Compound & Symmetry & Case & observed & Functional & Remark & Result \\
\hline
MgInGa6 & Pmm2 & - & - & r2SCAN & - & orbital-resolved DOS at EF for In 5s (eV⁻¹ per In atom) 0.12; orbital-resolved DOS at EF for In 5p (eV⁻¹ per In atom) 0.25; orbital-resolved DOS at EF for Ga 4s (eV⁻¹ per Ga atom) 0.086; orbital-resolved DOS at EF for Ga 4p (eV⁻¹ per Ga atom) 0.28 \\
silicon dioxide & I-42d & - & SiO2 (amorphous, fused silica): static permittivity = 3.75 (293 K) & r2SCAN & - & static dielectric constant 3.8 \\
lanthanum tantalate & Pbca & -2.4% biaxial strain in the (001) plane & - & rev-vdW-DF2 & - & orientationally averaged effective hole mass (harmonic average) 2.553 m_e \\
TiRh5As & P4/mmm & - & - & r2SCAN & - & formation energy from the elements -0.57 eV/atom \\
a-Ta2O5 & - & Fe replacing Ta & - & HSE06 & this method missed its lab check; a learned potential made the glass; only 3 of 6 sites gave a value & standard deviation over sites of the vertical charge transition level above the VBM, charge -1 to 0 0.17 eV \\
Nd3SnN & Pm-3m & - & - & AM05+U+SOC & - & net magnetic moment μ 1.85 μB/atom \\
C10H16O5 & P1 & - & - & HSE06 & - & calculated min. direct gap 7.22 eV; calculated electronic band gap Eg with SOC included 7.07 eV \\
NiAuIn2 & P-3m1 & - & - & r2SCAN & - & formation energy from the elements -0.22 eV/atom \\
GeTiTe3 & R-3 & - & - & rMS-RPBEl & doubtful & spin polarisation near the Fermi level 67.15 % \\
Nb2CrRu & P4/mmm & - & - & r2SCAN & - & reflectance (λ = 450 nm) 55 %; reflectance (λ = 550 nm) 60 %; reflectance (λ = 633 nm) 65 %; reflectance (λ = 650 nm) 65 % \\
SnGe3S4 & Pm & - & - & r2SCAN+rVV10 & - & bulk/shear modulus ratio 1.33; longitudinal acoustic velocity 3.76 km/s; transverse sound velocity 2.30 km/s; average sound velocity 2.54 km/s; θD 270 K; κph,min 0.59 W m⁻¹ K⁻¹ \\
LaMgInSe3 & Cmcm & - & - & r2SCAN+rVV10 & - & magnitude of CQ(Mg) 6.18 MHz; highest nuclear quadrupole resonance frequency of magnesium 1.83 MHz; principal EFG component Vzz at the In site -2.01 ×10²¹ V/m²; asymmetry parameter η of the In EFG tensor 0.73; magnitude of CQ(In) 37.6 MHz; highest nuclear quadrupole resonance frequency of indium 5.98 MHz \\
film of cubic LaRu2(100) on cubic ScAl3(100) & - & - & - & r2SCAN+rVV10 & - & W_sep 3.72 J/m²; minimum interfacial distance 2.41 Å; ΔΦ (LaRu2 relative to ScAl3) -0.70 eV \\
ThIrBi & F-43m & - & - & r2SCAN & - & calculated band gap 0.00 eV \\
K2AgMnBr6 & C2/m & - & - & r2SCAN+U+rVV10 & - & dNN(Mn–Br) 2.58 Å; dNN(Ag–Br) 2.66 Å; dNN(K–Br) 3.25 Å \\
YMgScS4 & Imma & - & - & r2SCAN & - & elastic constant C11 110 GPa; elastic constant C12 40.4 GPa; elastic constant C13 55.4 GPa; elastic constant C22 115 GPa; elastic constant C23 59.2 GPa; elastic constant C33 97.3 GPa \\
K2CdZr3S8 & R3m & - & - & r2SCAN+rVV10 shifted to the HSE06 gap & - & calculated energy difference ΔE (absorption onset minus band gap) 0.21 eV; threshold energy for direct absorption of 10 per micrometer 2.28 eV; direct optical absorption coefficient α at λ = 589 nm 0.00 per μm; theoretical maximum power conversion efficiency of a 0.5 μm thick solar cell from direct absorption 16.2 % \\
LaSe2Br2 & P-1 & - & - & HSE06 & - & calculated band gap 1.13 eV \\
Gd2La2O3N & Pm & - & - & r2SCAN & - & Poisson's ratio (Voigt–Reuss–Hill average) 0.254; longitudinal wave velocity of the polycrystalline aggregate 5.423 km/s; speed of sound (shear waves, polycrystal) 3.114 km/s; Debye temperature ΘD from the average sound velocity 408.5 K \\
La4Ge3 & I-43d & neutral La vacancy, 28-atom cell, Ge-rich & - & r2SCAN & - & formation enthalpy 2.00 eV \\
film of fcc Ag(110) on monoclinic TiS3(001) & - & - & - & r2SCAN+rVV10 & this method failed a lab check: work of separation & W_sep 0.87 J/m² \\
BaYMg4 & F-43m & - & - & r2SCAN & metallic, and in good metals electrons carry most of the heat & bulk/shear modulus ratio 1.55; longitudinal acoustic velocity 4.42 km/s; transverse sound velocity 2.60 km/s; average sound velocity 2.89 km/s; θD 278 K; κph,min 0.56 W m⁻¹ K⁻¹ \\
Zn2Mo3O8 & P6_3mc & - & - & Boltzmann equation in r2SCAN+U & - & off-diagonal share of the phonon thermal conductivity at 300 K in an r2SCAN+U BTE calculation 3.37 %; ratio of κph along the most conductive direction to that along the least conductive (300 K, Boltzmann equation, r²SCAN+U) 1.60; κ_lat along the lowest-conductivity axis (T = 300 K, BTE, r²SCAN+U) 7.12 W m⁻¹ K⁻¹; r2SCAN+U BTE mode-averaged phonon linewidth normalized by frequency at 300 K 1.29 %; orientation-averaged phonon thermal conductivity at T = 300 K from r²SCAN+U Boltzmann transport calculations 9.95 W m⁻¹ K⁻¹ \\
Co3MnO8 & P6_3mc & - & - & r2SCAN+U shifted to the HSE06 gap & - & calculated energy difference ΔE (absorption onset minus band gap) 0.07 eV; threshold energy for direct absorption of 10 per micrometer 2.87 eV; direct optical absorption coefficient α at λ = 589 nm 0.00 per μm; theoretical maximum power conversion efficiency of a 0.5 μm thick solar cell from direct absorption 11.8 % \\
Sm2FeGe4 & Amm2 & - & - & HSE06 & - & net magnetic moment μ 1.93 μB/atom \\
CaMg11Al & C2/m & - & - & r2SCAN & - & average net Bader charge per Ca atom 1.32 e; average net Bader charge per Mg atom 0.69 e; average net Bader charge per Al atom -4.92 e \\
Ca2Cu6P5 & I4/mmm & - & - & r2SCAN & - & mean interband ε″ (800–2500 nm) 11 \\
BaIr2Ga2B & P4/mmm & - & - & r2SCAN & - & elastic constant C11 284 GPa; elastic constant C12 71.8 GPa; elastic constant C13 58.8 GPa; elastic constant C33 77.7 GPa; elastic constant C44 64.1 GPa; elastic constant C66 7.9 GPa \\
ScTiCu4 & P4/mmm & (110) surface, ending in ScTiCu4 over ScTiCu4 & - & r2SCAN & - & work function 4.23 eV \\
CuAuIn2S4 & Fmm2 & Au vacancy & - & r2SCAN with HSE06 band edges & - & acceptor ionization energy (0/−) 0.16 eV; (0/−) acceptor level below the conduction band 1.59 eV \\
La2SiO4(CN2) & P2_1/c & - & - & r2SCAN & - & static dielectric constant 15.4 \\
La2GaBi4 & P-4m2 & - & - & r2SCAN+rVV10 & - & principal EFG component Vzz at the La site -2.68 ×10²¹ V/m²; asymmetry parameter η of the La EFG tensor 0.33; magnitude of CQ(La) 13.4 MHz; highest nuclear quadrupole resonance frequency of lanthanum 2.83 MHz; principal EFG component Vzz at the Ga site -1.32 ×10²¹ V/m²; asymmetry parameter η of the Ga EFG tensor 0.00 \\